r2SCAN predicts that BaPd5 [P6/mmm] has a magnetic moment per formula unit of 0.00 μB. r2SCAN gives CoFeSi [P-3m1, no. 164] a magnetic moment per formula unit of 3.0 μB. PBEsol+SOC predicts that CrFe2Ni5 [I4/mmm, no. 139] (remark: doubtful) has a magnetic moment per formula unit of 5.16 μB. r2SCAN+rVV10 gives AuSnY [P6_3mc, no. 186] a magnetic moment per formula unit of 0.00 μB. HISS gives FeRu2Sc3 [P4/mmm, no. 123] (remark: other calculations of this phase find no net moment) a magnetic moment per formula unit of 2.28 μB. r2SCAN predicts that CoMnNi2 [F-43m, no. 216] (remark: another spin order may be lower) has a magnetic moment per formula unit of 6.72 μB. r2SCAN gives CaCu4P4Pr2 [P-3m1, no. 164] (remark: 4f moments left out) a magnetic moment per formula unit of 0.00 μB. r2SCAN predicts that Ga2Ta [I4/mmm, no. 139] has a magnetic moment per formula unit of 0.00 μB.